Simulation summary

Cu₃VTe₂S₂ in Cmm2, orthorhombic, p-type carriers / r2SCAN + spin-orbit coupling (remark: The undoped crystal's own electrons and holes change the coefficient by 10 μV/K or more up to 10¹⁸ per cm³ at 600 K and up to 10¹⁹ at 900 K, and the second set's often at heavier doping and lower temperature too. Those values hang on the gap, and on giving electrons and holes the same relaxation time. r2SCAN usually makes a gap too narrow) / S (900 K, doping 1e+18 cm⁻³): 320 μV/K / S (900 K, doping 1e+19 cm⁻³): 367 μV/K / S (900 K, doping 1e+20 cm⁻³): 241 μV/K / S (900 K, doping 1e+21 cm⁻³): 117 μV/K
Nd₃MnAlS₇ in P6₃, hexagonal, at 300 K / DFT (r2SCAN) / lattice thermal conductivity along the a axis: 1.6 W/m·K / lattice thermal conductivity along the b axis: 1.6 W/m·K / c-axis lattice thermal conductivity: 2.3 W/m·K
Nb₂Rh₉Zn in P4/mmm, tetragonal / DFT (r2SCAN) / ρλ product along the least favorable axis: 15.6 ×10⁻¹⁶ Ω m²
V3Ni20B6 in Fm-3m / DFT (r2SCAN) / principal component of the electric field gradient at the boron site: 0.29 ×10²¹ V/m² / EFG asymmetry parameter η at the B site: 0.00 / magnitude of the B quadrupole coupling constant: 0.281 MHz / highest NQR transition frequency for B: 0.141 MHz
Ag₂CuHgF₆ in P2₁/c, monoclinic / r2SCAN+U / abs(m_spin) on Cu (SOC): 0.79 μ_B / total spin magnetization with SOC: 1.00 μB per formula unit
MnTiGeO₆ in P4₂nm, tetragonal / r2SCAN+U / average on-site harmonic force constant for manganese: 439 N/m / average on-site harmonic force constant for titanium: 314 N/m / average on-site harmonic force constant for germanium: 372 N/m / average on-site harmonic force constant for oxygen: 252 N/m
ErFe₆Ga₆ in Immm, orthorhombic / DFT (r2SCAN) / Er 5d projected DOS at the Fermi level (states/eV per Er atom): 0.36 / Fe 3d projected DOS at the Fermi level (states/eV per Fe atom): 0.48 / Ga 4s projected DOS at the Fermi level (states/eV per Ga atom): 0.024 / Ga 4p projected DOS at the Fermi level (states/eV per Ga atom): 0.26
C2H12Br4HgN2O in P21/m / r2SCAN+rVV10 / principal component of the electric field gradient at the nitrogen site: 1.76 ×10²¹ V/m² / EFG asymmetry parameter η at the N site: 0.32 / magnitude of the N quadrupole coupling constant: 0.869 MHz / highest NQR transition frequency for N: 0.722 MHz / principal component of the electric field gradient at the carbon site: 4.17 ×10²¹ V/m² / EFG asymmetry parameter η at the C site: 0.38
CaAgSn2Se4 in P2/m / r2SCAN+rVV10 / avg. Im ε_inter for λ from 800 to 2500 nm: 7.7
Cs₂Ba₂STe₂ in C2/m, monoclinic / DFT (r2SCAN) / electron effective mass m*: 0.30 m₀
Ba2NdAlO5 in P21 / DFT (r2SCAN) / stiffness coefficient c11: 117 GPa / stiffness coefficient c12: 51.9 GPa / stiffness coefficient c13: 28.0 GPa / stiffness coefficient c22: 150 GPa / stiffness coefficient c23: 37.2 GPa / stiffness coefficient c33: 122 GPa
BaCu₂GeS₄ in P3₁21, trigonal, potassium-on-barium substitution / r2SCAN with HSE06 band edges / ε(0/−) − E_v: 0.10 eV / E_c − ε(0/−): 2.29 eV
Ca₂Mn₂Rh₂As₃P in C2, monoclinic / PBEsol+DMFT / largest paramagnetic-state d-shell local moment at long times: 0.890 μ_B / max. d-shell μ_inst: 2.181 μ_B / mass enhancement factor: 1.697
melt-quenched amorphous Si-Y-Al-O-N (cation ratio Si:Y:Al = 80:15:5, N/(N+O) = 0.23) / DFT (r2SCAN) (remark: a learned potential made the glass) / energy of formation per atom: -2.555 eV/atom
CrNi₂Rh₅ in I4/mmm, tetragonal / DFT (r2SCAN) / spectral reflectance R(λ) at 450 nm: 71 % / spectral reflectance R(λ) at 550 nm: 74 % / spectral reflectance R(λ) at 633 nm: 75 % / spectral reflectance R(λ) at 650 nm: 75 %
Ag₂Nb₄O₁₁ in R-3c, rhombohedral / DFT (r2SCAN) / Bader volume averaged over Ag sites: 19.0 Å^3 / Bader volume averaged over Nb sites: 8.7 Å^3 / Bader volume averaged over O sites: 12.1 Å^3
GaAl(BO₃)₂ in R-3, rhombohedral / DFT (r2SCAN) / phonon cut-off frequency ν_max: 1437 cm⁻¹ / maximum ω_LO(Γ): 1437 cm⁻¹ / mean phonon frequency: 589 cm⁻¹ / Debye temperature from the mean phonon frequency: 1130 K / widest phononic band gap: 291 cm⁻¹ / ZPE: 109.6 meV atom⁻¹
FeBi3 in Pnma, (101) surface / r2SCAN+rVV10 / surface energy per unit area: 0.29 J/m2
CdCl2-type MnCl₂ / GW (G0W0@r2SCAN) / calculated band gap: 6.02 eV
Ti2CoIr in P4/mmm / DFT (r2SCAN) / abs(m_spin) on Co (SOC): 1.60 μ_B
Pu2HfH6 in Immm / hybrid DFT (HSE06) / calculated band gap: 0.00 eV
Hg2BrCl in I4mm / r2SCAN+rVV10 / formation energy per atom: -0.61 eV/atom
MoO₃ in Pna2₁, orthorhombic, vacancy on the molybdenum sublattice, in the growth that favours it most / r2SCAN with HSE06 band edges (remark: further charges may be stable) / energy of defect formation with the Fermi level at the gap centre: 7.05 eV
CaAg₂O₄ in I4₁/a, tetragonal, at 300 K / DFT (r2SCAN) / lattice thermal conductivity along the a axis: 11 W/m·K / lattice thermal conductivity along the b axis: 11 W/m·K / c-axis lattice thermal conductivity: 12 W/m·K